Nb2BaF12 in #1 was studied in DFT-r2SCAN (remark: signs depend on the cell's orientation), where its Pockels tensor component r22 (electronic part) equals 0.21 pm/V, its Pockels tensor component r12 (electronic part) equals -0.08 pm/V, its Pockels tensor component r61 (electronic part) equals -0.08 pm/V, its Pockels tensor component r53 (electronic part) equals -0.08 pm/V, its Pockels tensor component r42 (electronic part) equals -0.14 pm/V and its Pockels tensor component r51 (electronic part) equals -0.06 pm/V.
Within DFT-r2SCAN, TiSc2O5 in #62 is found to have a volumetric mass density of 4.06 g/cc and an E_coh per atom of 7.00 eV atom⁻¹.
Within TM, Ba2Rh2Zn in Immm is found to have a theoretical band gap of 0.00 eV.
Within DFT-r2SCAN, Al2Cu3Ca2 in #12 is found to have a worst-axis resistivity scaling figure of merit ρ_0 × λ of 35.7 ×10⁻¹⁶ Ω m².
Within DFT-r2SCAN, AuLaOS in #67 (calculated at 300 K) is found to have a median speed of heat-carrying phonons along the highest-κ direction of 1.5 km/s and a median phonon lifetime (heat-carrying modes, κ_max direction) of 8.9 ps.
Within DFT-r2SCAN, Sn2InPd3 in #11 is found to have an average Pd Bader charge of -0.61 e, an average In Bader charge of 0.62 e and an average Sn Bader charge of 0.61 e.
Within r2SCAN+U shifted to the HSE06 gap, Zn2CeCsBr8 in #148 is found to have an index of refraction at 589 nm for light polarized perpendicular to the c-axis of 1.76 and a refractive index at 589 nm for light polarized along c of 1.78.
The Al-B pair (Al(B)–B(N)) in h-boron nitride in #194 was studied in PBE0, where its (2+/1+) double donor level above the valence band equals 1.26 eV, its (1+/0) donor level above the valence band equals 2.00 eV, its (0/1−) acceptor level above the valence band equals 3.83 eV and its (1−/2−) double acceptor level above the valence band equals 5.11 eV.